DFT results

According to AM05, VRh in Cmmm has a unit cell volume of 104.8 Å³ and a number of atoms in the cell of 8.

At the r2SCAN+D3(BJ) level, RaAlInBr6 in R3 shows a conventional cell volume (hexagonal axes, Z = 3) of 1045 Å³.

At the DFT (r2SCAN) level, RhZnAl2 in P4/mmm shows a unit cell volume (4 atoms) of 55.96 Å³.

At the r2SCAN+rVV10 level, rhombohedral Li$_{4}$CaSb$_{2}$ in R-3m, #166 shows a unit cell volume (hexagonal axes) of 454.0 Å³ and a number of formula units Z of 3.

According to HSE12, TaNb5V4 in Amm2 (remark: doubtful: it relaxed to a cell whose proportions differ from the given one's by over 8%) has a cell volume (20 atoms) of 321.0 Å³.

According to DFT (PBEsol), SrBi2S6 in P-31m has a conventional cell volume (9 atoms) of 245.9 Å³.

According to DFT (LDA), Hf$_{2}$AlN MAX phase has a cell volume of 120.7 Å³, a number of atoms in the cell of 8 and a volume per atom of 15.08 Å³.

At the r2SCAN+U level, monoclinic MnV$_{2}$O$_{7}$ in C2/m, #12 shows a volume of the conventional unit cell of 262.2 Å³ and a number of formula units Z of 2.

At the DFT (r2SCAN) level, PtGa in Pm-3m shows a unit cell volume of 29.70 Å³ and a number of formula units Z of 1.

At the DFT (LDA) level, monoclinic Na$_{2}$Be$_{2}$AsP in C2/m, #12 shows a unit cell volume of 408.5 Å³, a number of formula units Z of 4 and a volume per atom of 17.02 Å³.

According to r2SCAN+rVV10, Y2VTe5 in P-1 has a volume of the unit cell (Z = 4) of 962.6 Å³.

According to DFT (r2SCAN), Co2NbGa in P63/mmc has a unit cell volume of 108.9 Å³ and a number of atoms in the cell of 8.

According to DFT (PBEsol), orthorhombic GaAl$_{2}$As$_{3}$ in Imm2, #44 has a unit cell volume (12 atoms) of 275.9 Å³.

According to DFT (r2SCAN), TaRh in P4/nmm has a unit-cell volume (4 atoms) of 64.08 Å³.

At the r2SCAN+rVV10 level, SiGe in P3m1 shows a conventional cell volume (6 atoms) of 127.9 Å³.

At the optB88-vdW level, cubic K$_{3}$As in Fm-3m, #225 shows a unit cell volume of 519.4 Å³ and a number of formula units Z of 4.